{"compound": "NiSiP2", "space_group": "P-4m2", "method": "r²SCAN", "unit-cell volume (Z = 1) [Å³]": 66.53}
{"compound": "TiW5", "space_group": "Cmmm", "method": "r²SCAN", "unit cell volume [Å³]": 190.0, "number of formula units Z": 2}
{"compound": "Cs2SnP2", "space_group": "Ibam", "method": "MACE-MPA-0+D3(BJ) (machine-learned potential)", "conventional cell volume (20 atoms) [Å³]": 721.4}
{"compound": "Al3BNAs2P", "space_group": "Cm", "method": "r²SCAN", "volume of the unit cell (16 atoms) [Å³]": 265.7}
{"compound": "B4Al4P6SbAs", "space_group": "Imm2", "method": "r²SCAN", "cell volume (32 atoms) [Å³]": 544.1, "volume per atom [Å³]": 17.00}
{"compound": "InAlPSb", "space_group": "R3m", "method": "LDA", "cell volume (hexagonal axes) [Å³]": 316.9, "number of formula units Z": 3}
{"compound": "Ba2Rh", "space_group": "P63mc", "method": "r2SCAN+SOC", "unit cell volume [Å³]": 259.6, "number of formula units Z": 2, "volume per atom [Å³]": 43.27}
{"compound": "BaGa2SiS6", "space_group": "P1", "method": "HSE06", "unit cell volume [Å³]": 234.7, "number of atoms in the cell": 10}
{"compound": "WNi6Zn", "space_group": "P4/mmm", "method": "TM", "remark": "doubtful: the cell isn't fully relaxed", "unit cell volume (Z = 1) [Å³]": 89.88}
{"compound": "WC", "space_group": "R3m", "method": "optB88-vdW", "unit-cell volume (hexagonal axes, Z = 6) [Å³]": 128.0, "volume per atom [Å³]": 10.67}
{"compound": "Ca2PbGe2SiO9", "space_group": "P-1", "method": "r²SCAN", "unit cell volume [Å³]": 415.5, "number of formula units Z": 2}
{"compound": "La2GeI2", "space_group": "Pmc21", "method": "r2SCAN+rVV10", "volume of the conventional unit cell (Z = 2) [Å³]": 349.8}